When YCoAl2 (space group Cmcm, no. 63) is calculated with r2SCAN, the a-axis resistivity at room temperature is 26 μΩ cm, the resistivity ρb at room temperature is 65 μΩ cm and the ρc(300 K) is 34 μΩ cm.
When La2RhSi3 (space group P6/mmm) is calculated with r2SCAN, the a-axis resistivity at room temperature is 42 μΩ cm and the ρc(300 K) is 44 μΩ cm.
When GeP3 (space group R-3m) is calculated with r2SCAN, the a-axis resistivity at room temperature is 29 μΩ cm and the ρc(300 K) is 14 μΩ cm.
When CuGeAsTe (space group R3m, no. 160) is calculated with PBEsol + spin-orbit coupling, the a-axis resistivity at room temperature is 48 μΩ cm and the ρc(300 K) is 65 μΩ cm.
When Nb4AuIn (space group Cmmm, no. 65) is calculated with PBEsol + spin-orbit coupling, the a-axis resistivity at room temperature is 17 μΩ cm, the resistivity ρb at room temperature is 35 μΩ cm and the ρc(300 K) is 22 μΩ cm.
We ran r2SCAN on Rh5InAl4 (space group P4/mmm) and found that its a-axis resistivity at room temperature is 6.2 μΩ cm and its ρc(300 K) is 7.0 μΩ cm.
When HfAuGa (space group P-6m2, no. 187) is calculated with PBEsol + spin-orbit coupling, the a-axis resistivity at room temperature is 41 μΩ cm and the ρc(300 K) is 72 μΩ cm.
We ran PBEsol + spin-orbit coupling on TaRh2Zn (space group I4/mmm, no. 139) and found that its a-axis resistivity at room temperature is 35 μΩ cm and its ρc(300 K) is 5.5 μΩ cm.
When ScRe2 (space group P63/mmc) is calculated with r2SCAN, the a-axis resistivity at room temperature is 45 μΩ cm and the ρc(300 K) is 28 μΩ cm.
When Ti3CuO (space group Cmcm, no. 63) is calculated with r2SCAN, the a-axis resistivity at room temperature is 47 μΩ cm, the resistivity ρb at room temperature is 220 μΩ cm and the ρc(300 K) is 120 μΩ cm.
When Ag3BiSe4 (space group I-42m, no. 121) is calculated with r2SCAN, the a-axis resistivity at room temperature is 120 μΩ cm and the ρc(300 K) is 180 μΩ cm.
We ran PBEsol + spin-orbit coupling on Ag3Sn (space group I4/mmm) and found that its a-axis resistivity at room temperature is 8.8 μΩ cm and its ρc(300 K) is 12 μΩ cm. In experiments on Ag3Sn (Cu3Ti type (oP8), Pmmn), the resistivity is 12.5 μΩ cm.